DFT results

Compound	Space group	Functional	Result
YMgNi17	R3m	DFT-r2SCAN	Y 4d partial density of states at the Fermi level per eV per Y atom 0.21; Ni 3d partial density of states at the Fermi level per eV per Ni atom 0.98
La4ScSb5	I4/mmm	r2SCAN+rVV10	La 5d partial density of states at the Fermi level per eV per La atom 0.10; La 4f partial density of states at the Fermi level per eV per La atom 0.022; Sc 3d partial density of states at the Fermi level per eV per Sc atom 0.076; Sb 5s partial density of states at the Fermi level per eV per Sb atom 0.00; Sb 5p partial density of states at the Fermi level per eV per Sb atom 0.082